Calculated properties

DFT (r2SCAN) predicts that Ba2SrWO6 (P21/c) (temperature: 300) has a coherence fraction κ_C/(κ_P + κ_C) at 300 K from r2SCAN BTE calculations of 45 % and a 4ph scattering rate Γ_4ph normalised by the total rate for heat-carrying modes at 300 K (BTE with r2SCAN force constants) of 28 %.